First-principles data

When tetragonal Pd6BiSb in #123 is calculated with r2SCAN, the shortest Pd–Pd distance is 2.81 Å, the nearest-neighbour bond length d(Pd–Sb) is 2.84 Å and the nearest-neighbour bond length d(Pd–Bi) is 2.88 Å.

When Hf6RhSb2 in P-62m is calculated with r2SCAN, the intrinsic resistivity at 300 K is 44.0 μΩ cm.

We ran r2SCAN on La2N2S in C2/c and found that its mean on-site interatomic force constant (IFC) for La is 159 N/m, its mean on-site interatomic force constant (IFC) for N is 245 N/m and its mean on-site interatomic force constant (IFC) for S is 89 N/m.

When monoclinic Co2Rh2IrPt2 in #12 is calculated with r2SCAN, the stiffness matrix element C44 is 155 GPa, the stiffness matrix element C55 is 98.2 GPa, the stiffness matrix element C66 is 141 GPa, the stiffness matrix element C15 is -46.2 GPa, the stiffness matrix element C25 is -9.0 GPa and the stiffness matrix element C35 is 22.6 GPa.

We ran HSE06 on orthorhombic Mg2TiO4 in #74 (P = 8 GPa) and found that its calculated energy band gap is 5.21 eV.

When tetragonal WSi in #129 is calculated with PBEsol + spin-orbit coupling, the energy of the highest-frequency phonon mode is 52 meV.

We ran r2SCAN+U on Al2CrO5 in C2/c and found that its Curie–Weiss temperature is 46 K.

When MnHgTe2 in R-3m (spins tetrahedral) is calculated with LDA (remark: doubtful), the ΔE vs. the calculation with initially parallel spins is 68.66 meV per Mn atom.

We ran r2SCAN shifted to the HSE06 gap on cubic BiRhSe in #198 and found that its static refractive index n(0) is 4.95, its optical dielectric constant is 24.5, its refractive index at 589 nm is 4.64, its direct-transition absorption onset at α = 1 × 10⁴ cm⁻¹ is 1.02 eV, its calculated offset of the absorption onset above the band gap is 0.32 eV and its direct-transition absorption onset at α = 10 × 10⁴ cm⁻¹ is 1.09 eV.

We ran r2SCAN on rhombohedral Sr2Cu6Al3 in #167 and found that its CIELAB lightness is 83, its colour parameter a* is -3, its colour coordinate b* is 12 and its chroma C* is 12.

When 1T-VSe2 in #164 is calculated with r2SCAN+rVV10, the small-sphere absorption in water over the 400–700 nm range is 15 μm²/μm³ and the small-sphere absorption in water over the 700–1350 nm range is 4.1 μm²/μm³.

When YCo3Ga2 in Cmmm is calculated with r2SCAN, the bulk resistivity times mean free path along the axis where the product is largest is 44.8 ×10⁻¹⁶ Ω m².

When monoclinic La2Sc3Ga4 in #14 is calculated with r2SCAN, the total magnetic moment per atom is 0.00 μ_B/atom.

When rhombohedral Ac2NiCoO6 in #148 is calculated with r2SCAN+U, the absolute local spin moment on Ni including SOC is 1.52 μB, the absolute local spin moment on Co including SOC is 1.52 μB and the total spin magnetization with SOC is 3.00 μB per formula unit.

We ran r2SCAN + spin-orbit coupling on free carriers (electrons) in tetragonal MgGeN2 in #122 and found that its thermopower at 900 K for a doping level of 1e+18 cm⁻³ is -462 uV/K, its thermopower at 900 K for a doping level of 1e+19 cm⁻³ is -268 uV/K and its thermopower at 900 K for a doping level of 1e+20 cm⁻³ is -105 uV/K.

We ran PBEsol on cubic VPdSb in #216 (P = 2.5 GPa) and found that its volume is 18.6 Å³/atom.